{"formula": "CaMn3Ir4O12", "sg": "Im-3, #204", "xc": "PBE+U", "cell volume V (Z = 2) [Å³]": 446.4, "volume per atom [Å³]": 11.16}
{"formula": "Zn5Cu3", "sg": "P4/mmm, #123", "xc": "DFT (PBEsol)", "volume of the conventional unit cell (Z = 1) [Å³]": 101.4, "volume per atom [Å³]": 12.67}
{"formula": "Na2CaCdAs2", "sg": "Pmc21, #26", "xc": "DFT (r2SCAN)", "cell volume [Å³]": 282.4, "number of atoms in the cell": 12, "volume per atom [Å³]": 23.53}
{"formula": "MoNb2TaC4", "sg": "Pmmm, #47", "xc": "PET-MAD-S 1.6 (machine-learned potential)", "unit-cell volume (8 atoms) [Å³]": 88.21}
{"formula": "ordered Hf0.5Zr1.5C", "sg": "P-3m1, #164", "xc": "DFT (r2SCAN)", "cell volume [Å³]": 205.8, "number of atoms in the cell": 12, "volume per atom [Å³]": 17.15}
{"formula": "SrTiPt", "sg": "P4/nmm, #129", "xc": "hybrid DFT (HSE06)", "cell volume V [Å³]": 151.4, "number of formula units Z": 2, "volume per atom [Å³]": 25.23}
{"formula": "Nb2Te", "sg": "P4/nmm", "xc": "optB86b-vdW", "volume of the unit cell [Å³]": 128.6, "number of formula units Z": 2}
{"formula": "BaAu2O4", "sg": "I41/a, #88", "xc": "r2SCAN+rVV10", "unit cell volume (28 atoms) [Å³]": 423.1}